Simulation summary

crystal  symmetry  experiment  theory  vibrational entropy (50 K) [J/(mol K)]  vibrational entropy (100 K) [J/(mol K)]  vibrational entropy (200 K) [J/(mol K)]  vibrational entropy (298 K) [J/(mol K)]  vibrational entropy (600 K) [J/(mol K)]  vibrational entropy (1000 K) [J/(mol K)]
CuBiP2Se6  R-3, No. 148  -  r²SCAN+rVV10  67  158  289  378  544  670
Cu3B7O13Br  F-43c, No. 219  -  r2SCAN  24  74  187  298  586  854
Sn4MgTe5  R-3m, No. 166  -  r²SCAN+rVV10  95  226  386  483  656  783
Nd4S3Br6  C2/c, No. 15  -  r²SCAN+rVV10  86  216  400  521  744  907
MoCl3  P-31c, No. 163  MoCl3 (phase not stated): standard entropy = 118.16 J/(mol K)  r²SCAN+U+rVV10  14.8  42.4  91.2  126.0  192.8  242.8
RuGaSr4O8  Cmmm, No. 65  -  r2SCAN  21  87  220  326  545  718
Eu2H3Cl  P-3m1, No. 164  -  r2SCAN  21.6  56.4  105.0  140.4  219.0  287.4
C8H24As6BiN2RbS12  R-3, No. 148  -  r²SCAN+rVV10  140  356  713  977  1550  2063
pyrite FeS2  Pa-3, No. 205  standard entropy = 52.93 J/(mol K) (pyrite, 298.15 K)  r2SCAN  0.9  6.6  29.7  51.6  98.1  135.0
SnRhCuS4  Imma, No. 74  -  r2SCAN  14.7  53.2  130.2  189.0  303.8  391.3
CrTmO4  I4_122, No. 98  -  r²SCAN+U  7.8  31.8  81.6  123.0  210.6  282.6
Cr4InMnS8  F-43m, No. 216  -  r2SCAN  24  94  248  365  595  770
PbIn2S4  Pnma  -  r2SCAN  39.2  97.3  189.7  252.7  371.0  459.2
Sr6CaZrB6O18  R-3, No. 148  -  r2SCAN  48  176  426  624  1062  1430
W2AgYO8  C2/m, No. 12  -  r2SCAN  30  84  186  269  445  590
LiInGeO4  Pnma  -  r2SCAN  7.0  31.5  86.1  133.0  236.6  321.3